DFT results

[DFT (r2SCAN)] Sm3MnGaS7 [P63]: Cv(50 K) = 76 J/(mol K), Cv(100 K) = 169 J/(mol K), Cv(200 K) = 251 J/(mol K), Cv(298 K) = 275 J/(mol K), Cv(600 K) = 293 J/(mol K), Cv(1000 K) = 296 J/(mol K)
[r2SCAN+rVV10] trigonal Mg2In2Se4S [P-3m1]: Cv(50 K) = 74.7 J/(mol K), Cv(100 K) = 146.7 J/(mol K), Cv(200 K) = 198.0 J/(mol K), Cv(298 K) = 211.5 J/(mol K), Cv(600 K) = 221.4 J/(mol K), Cv(1000 K) = 223.2 J/(mol K)
[r2SCAN+rVV10] tetragonal CuIn2AsTe2 [I-4m2]: Cv(50 K) = 64.2 J/(mol K), Cv(100 K) = 111.0 J/(mol K), Cv(200 K) = 138.0 J/(mol K), Cv(298 K) = 144.0 J/(mol K), Cv(600 K) = 148.2 J/(mol K), Cv(1000 K) = 149.4 J/(mol K)
[DFT (r2SCAN)] KCu(CO3)F [Pmc21]: Cv(50 K) = 28.7 J/(mol K), Cv(100 K) = 67.9 J/(mol K), Cv(200 K) = 105.7 J/(mol K), Cv(298 K) = 123.9 J/(mol K), Cv(600 K) = 151.9 J/(mol K), Cv(1000 K) = 164.5 J/(mol K)
[DFT (r2SCAN)] monoclinic IrSiSe [P21/c]: Cv(50 K) = 12.3 J/(mol K), Cv(100 K) = 35.1 J/(mol K), Cv(200 K) = 57.9 J/(mol K), Cv(298 K) = 66.0 J/(mol K), Cv(600 K) = 72.3 J/(mol K), Cv(1000 K) = 73.8 J/(mol K)
[DFT (r2SCAN)] monoclinic AuPO4 (gold(III) phosphate) [C2/c]: Cv(50 K) = 19.2 J/(mol K), Cv(100 K) = 40.8 J/(mol K), Cv(200 K) = 75.0 J/(mol K), Cv(298 K) = 97.2 J/(mol K), Cv(600 K) = 129.6 J/(mol K), Cv(1000 K) = 141.6 J/(mol K)
[r2SCAN+rVV10] rhombohedral KFe(CO)3(CN)3 [R-3]: Cv(50 K) = 77 J/(mol K), Cv(100 K) = 130 J/(mol K), Cv(200 K) = 202 J/(mol K), Cv(298 K) = 242 J/(mol K), Cv(600 K) = 290 J/(mol K), Cv(1000 K) = 316 J/(mol K)
[r2SCAN+rVV10] cubic K2S (dipotassium monosulfide) [Fm-3m]: Cv(50 K) = 29.1 J/(mol K), Cv(100 K) = 55.5 J/(mol K), Cv(200 K) = 69.0 J/(mol K), Cv(298 K) = 72.0 J/(mol K), Cv(600 K) = 74.1 J/(mol K), Cv(1000 K) = 74.7 J/(mol K) [experiment: heat capacity 18.193 cal/(mol K) (298 K)]
[DFT (r2SCAN)] LiEuH3 [Pm-3m]: Cv(50 K) = 16.0 J/(mol K), Cv(100 K) = 26.5 J/(mol K), Cv(200 K) = 48.5 J/(mol K), Cv(298 K) = 68.5 J/(mol K), Cv(600 K) = 101.5 J/(mol K), Cv(1000 K) = 115.0 J/(mol K)
[r2SCAN+rVV10] CsOH·3H2O [P21/c]: Cv(50 K) = 49 J/(mol K), Cv(100 K) = 79 J/(mol K), Cv(200 K) = 114 J/(mol K), Cv(298 K) = 140 J/(mol K), Cv(600 K) = 194 J/(mol K), Cv(1000 K) = 233 J/(mol K)
[DFT (r2SCAN)] monoclinic Ca2SnO2S2 [C2/m]: Cv(50 K) = 30.8 J/(mol K), Cv(100 K) = 78.4 J/(mol K), Cv(200 K) = 129.5 J/(mol K), Cv(298 K) = 149.8 J/(mol K), Cv(600 K) = 167.3 J/(mol K), Cv(1000 K) = 172.2 J/(mol K)
[r2SCAN+rVV10] K2MoO2S2 [C2/c]: Cv(50 K) = 51.1 J/(mol K), Cv(100 K) = 96.6 J/(mol K), Cv(200 K) = 133.0 J/(mol K), Cv(298 K) = 149.1 J/(mol K), Cv(600 K) = 165.9 J/(mol K), Cv(1000 K) = 171.5 J/(mol K)
[DFT (r2SCAN)] CsBiNb2O7 [Pmc21]: Cv(50 K) = 56 J/(mol K), Cv(100 K) = 113 J/(mol K), Cv(200 K) = 184 J/(mol K), Cv(298 K) = 219 J/(mol K), Cv(600 K) = 256 J/(mol K), Cv(1000 K) = 267 J/(mol K)
[DFT (r2SCAN)] CdO [I4/mcm]: Cv(50 K) = 12.0 J/(mol K), Cv(100 K) = 24.2 J/(mol K), Cv(200 K) = 38.0 J/(mol K), Cv(298 K) = 43.4 J/(mol K), Cv(600 K) = 48.0 J/(mol K), Cv(1000 K) = 49.2 J/(mol K) [experiment: CdO (rock-salt, Fm-3m): heat capacity 43.4 J/(mol K)]
[DFT (r2SCAN)] orthorhombic yttrium molybdate (Y2Mo3O12) [Pbcn]: Cv(50 K) = 87 J/(mol K), Cv(100 K) = 173 J/(mol K), Cv(200 K) = 270 J/(mol K), Cv(298 K) = 320 J/(mol K), Cv(600 K) = 384 J/(mol K), Cv(1000 K) = 408 J/(mol K)
[r2SCAN+U] cubic CsNi2F6 [Fd-3m]: Cv(50 K) = 48.6 J/(mol K), Cv(100 K) = 103.5 J/(mol K), Cv(200 K) = 168.3 J/(mol K), Cv(298 K) = 194.4 J/(mol K), Cv(600 K) = 216.0 J/(mol K), Cv(1000 K) = 221.4 J/(mol K)
[DFT (r2SCAN)] monoclinic Ba2O(SO4) [C2/m]: Cv(50 K) = 54.4 J/(mol K), Cv(100 K) = 89.6 J/(mol K), Cv(200 K) = 124.8 J/(mol K), Cv(298 K) = 146.4 J/(mol K), Cv(600 K) = 178.4 J/(mol K), Cv(1000 K) = 191.2 J/(mol K)
[DFT (r2SCAN)] Ag2TiI6O18 [R-3]: Cv(50 K) = 146 J/(mol K), Cv(100 K) = 275 J/(mol K), Cv(200 K) = 440 J/(mol K), Cv(298 K) = 526 J/(mol K), Cv(600 K) = 626 J/(mol K), Cv(1000 K) = 656 J/(mol K)
[DFT (r2SCAN)] tetragonal Mn2IrS4 [P4122]: Cv(50 K) = 30.8 J/(mol K), Cv(100 K) = 81.9 J/(mol K), Cv(200 K) = 137.2 J/(mol K), Cv(298 K) = 155.4 J/(mol K), Cv(600 K) = 169.4 J/(mol K), Cv(1000 K) = 172.9 J/(mol K)
[r2SCAN+rVV10] monoclinic BaSr5Te6 [C2/m]: Cv(50 K) = 168 J/(mol K), Cv(100 K) = 254 J/(mol K), Cv(200 K) = 287 J/(mol K), Cv(298 K) = 294 J/(mol K), Cv(600 K) = 298 J/(mol K), Cv(1000 K) = 299 J/(mol K)
[DFT (r2SCAN)] triclinic ordered Hf0.75Zr0.25O2 [P-1]: Cv(50 K) = 7.2 J/(mol K), Cv(100 K) = 21.6 J/(mol K), Cv(200 K) = 44.1 J/(mol K), Cv(298 K) = 56.4 J/(mol K), Cv(600 K) = 69.0 J/(mol K), Cv(1000 K) = 72.6 J/(mol K)
[DFT (r2SCAN)] monoclinic KFeS2 (potassium iron disulfide) [C2/c]: Cv(50 K) = 32.8 J/(mol K), Cv(100 K) = 59.2 J/(mol K), Cv(200 K) = 83.2 J/(mol K), Cv(298 K) = 91.2 J/(mol K), Cv(600 K) = 97.6 J/(mol K), Cv(1000 K) = 98.8 J/(mol K)
[DFT (r2SCAN)] BaSnTeO6 [P312]: Cv(50 K) = 35.1 J/(mol K), Cv(100 K) = 74.7 J/(mol K), Cv(200 K) = 133.2 J/(mol K), Cv(298 K) = 168.3 J/(mol K), Cv(600 K) = 207.0 J/(mol K), Cv(1000 K) = 217.8 J/(mol K)
[r2SCAN+rVV10] orthorhombic Nb4SiTe4 [Pbam]: Cv(50 K) = 65.7 J/(mol K), Cv(100 K) = 137.7 J/(mol K), Cv(200 K) = 190.8 J/(mol K), Cv(298 K) = 207.0 J/(mol K), Cv(600 K) = 219.6 J/(mol K), Cv(1000 K) = 223.2 J/(mol K)